Simulation summary

NbGaBr6 [R-3, no. 148] by TM -> electron effective mass m* 0.35 m0
(110)-oriented half-Heusler LiMgSb surface by r2SCAN -> surface ionization potential 5.34 eV
manganese(II) tungstate [P2/c, no. 13] by r2SCAN -> C33 278 GPa, C44 67.6 GPa, C66 38.8 GPa
silicon carbide [P-6m2, no. 187], uniaxial ε_[11-20] = +1%, ε⊥ = 0 by r2SCAN+rVV10 -> average nearest-neighbour interatomic distance 1.783 Å, min. C–1NN distance 1.783 Å, maximum first-shell C–neighbour separation r_max 1.788 Å
BaPb4Se5 [Immm] by r2SCAN (remark: doubtful) -> reciprocal of the direction-averaged inverse hole effective mass 0.278 m0
alpha-titanium(III) chloride [R-3, no. 148], at the lattice parameters of VCl3 by TPSS -> electronic density of states near the Fermi level (within about 0.2 eV) 0.507 states/eV per atom, electron spin polarization in an energy window around EF 100 %, largest single-site spin moment (m_max) 0.839 μ_B
Ca2AgSi3 [Fmmm, no. 69], hole transport by r2SCAN + spin-orbit coupling (remark: The undoped crystal's own electrons and holes change the coefficient by 10 μV/K or more up to 10²¹ per cm³ at 300 K, up to 10²¹ at 600 K and up to 10²¹ at 900 K, and the second set's often at heavier doping and lower temperature too. Those values, of which some even have their sign reversed, hang on the overlap, and on giving electrons and holes the same relaxation time. r2SCAN can close a real gap. HSE06 gives these bands no gap) -> 900 K Seebeck coefficient when doped to 1e+18 carriers per cubic centimeter -16 μV K⁻¹, 900 K Seebeck coefficient when doped to 1e+19 carriers per cubic centimeter -16 μV K⁻¹, 900 K Seebeck coefficient when doped to 1e+20 carriers per cubic centimeter -14 μV K⁻¹, 900 K Seebeck coefficient when doped to 1e+21 carriers per cubic centimeter 4 μV K⁻¹
Sc2S [P-3m1, no. 164] by r2SCAN+rVV10 -> V/N 20.5 Å3/atom
Ba3Pd2Zn4 [C2/m, no. 12] by r2SCAN -> V/N 26.5 Å3/atom
Pd4In3Sn3 [P2/c, no. 13] by HSE06 -> ΔEf -0.54 eV/atom
amorphous SiN:H (40 at.% Si, 35 at.% N and 25 at.% H, ρ = 2.564 g/cm³) by r2SCAN+rVV10 (remark: a learned potential made the glass) -> pressure 3.3 GPa
Pd4PtAu [P4/mmm] by r2SCAN -> Fermi-level density of states g(EF) in the presence of SOC 1.21 per eV per atom
I4/m Ti5Te4(100) on top of P21/c Ba2TiO4(10-1) by r2SCAN+rVV10 -> shortest interfacial contact distance 1.95 Å, potential step due to the interface dipole 1.41 eV
Ga3AlPAs3 [Amm2, no. 38], (001) in-plane biaxial strain of -0.75% by HSE06 -> computed energy gap 1.76 eV
(1-10)-oriented ZnGa2TeSe3 surface [P1, no. 1] by r2SCAN+rVV10 (remark: may be polar) -> E_surf 0.64 J/m2
MgAl2Se4 [R-3m, no. 166], point defect Be_Al, under the most favorable growth conditions for the defect by r2SCAN+rVV10 with HSE06 band edges (remark: further charges may be stable) -> formation energy with the Fermi level at midgap 0.08 eV
LaPd2Si2 [I4/mmm, no. 139], Si 2p3/2 photoelectron line by HSE06 -> binding energy EB (EF = 0) 98.81 eV
kieserite (MgSO4·H2O), hole transport by r2SCAN + spin-orbit coupling (remark: The holes are so heavy that they may hop rather than move in bands, which the calculation assumes) -> 300 K Seebeck coefficient when doped to 1e+18 carriers per cubic centimeter 724 μV K⁻¹, 300 K Seebeck coefficient when doped to 1e+19 carriers per cubic centimeter 526 μV K⁻¹, 300 K Seebeck coefficient when doped to 1e+20 carriers per cubic centimeter 331 μV K⁻¹, 300 K Seebeck coefficient when doped to 1e+21 carriers per cubic centimeter 159 μV K⁻¹
BaSrF4 [I41/amd, no. 141], hole transport by HSE06 + spin-orbit coupling (remark: The holes are so heavy that they may hop rather than move in bands, which the calculation assumes) -> 300 K Seebeck coefficient when doped to 1e+18 carriers per cubic centimeter 822 μV K⁻¹, 300 K Seebeck coefficient when doped to 1e+19 carriers per cubic centimeter 624 μV K⁻¹, 300 K Seebeck coefficient when doped to 1e+20 carriers per cubic centimeter 426 μV K⁻¹, 300 K Seebeck coefficient when doped to 1e+21 carriers per cubic centimeter 228 μV K⁻¹
Ba2CuAuO4 [P4/mmm] by r2SCAN -> phonon free energy Fph(50 K) 42 meV per atom, phonon free energy Fph(100 K) 38 meV per atom, phonon free energy Fph(200 K) 21 meV per atom, phonon free energy Fph(298 K) -6 meV per atom, phonon free energy Fph(600 K) -129 meV per atom, phonon free energy Fph(1000 K) -350 meV per atom
MgAs2Te4 [R-3m, no. 166] by r2SCAN+rVV10 -> me* in the ab plane 0.19 m0, me* along c 0.31 m0
InZrTe2 [P-3m1, no. 164] by r2SCAN+rVV10 -> nearest-neighbour Zr–Te distance 2.92 Å, nearest-neighbour In–Te distance 3.41 Å
LuAgSn [P63mc, no. 186] by r2SCAN -> Fermi-level density of states g(EF) in the presence of SOC 0.13 per eV per atom
WMoSe4 [Amm2, no. 38] by r2SCAN+D3(BJ) -> relative energy vs. the P-6m2 ordering with 0% heteroatomic pairs -1.294 meV per atom
Ba2LaPd [P4/nmm, no. 129] by r2SCAN -> E_above_hull 40 meV per atom, E_coh per atom 3.41 eV/atom, D_calc 4.64 g/cm³
RuRe3 [P21/m] by r2SCAN -> ΔEf 0.06 eV/atom
CoNiPt6 [P4/mmm, no. 123] by r2SCAN -> nearest-neighbour Co–Pt distance 2.73 Å, nearest-neighbour Ni–Pt distance 2.73 Å, dNN(Pt–Pt) 2.73 Å
half-Heusler ScPtBi by r2SCAN -> D_calc 10.92 g/cm³, E_coh per atom 5.05 eV/atom, D(EF) 0.008 per eV per atom
Sc2HfS4 [Cmmm, no. 65] by r2SCAN -> frequency of the lowest Γ-point optical mode (negative values denote imaginary frequencies) 102.7 cm⁻¹
Ba3PbO4 [C2/m, no. 12] by r2SCAN -> 46 component of the elastic stiffness tensor in Voigt notation 1.3 GPa
ZrP2O7 [Pa-3] by r2SCAN -> K0 137 GPa [expt.: bulk modulus = 39 GPa]
Nb5W4 [I4/mmm, no. 139] by r2SCAN -> middle principal plasma frequency normalised by the highest 0.81, integrated solar absorptance A_sol of an optically flat surface 33 %, T_vis (daylight, 10 nm thick film) 19 %, plasmonic quality factor −ε1/ε2 at 633 nm 0.10, R(633 nm) 59 %, variation of reflectance R with polarisation at 633 nm 0 points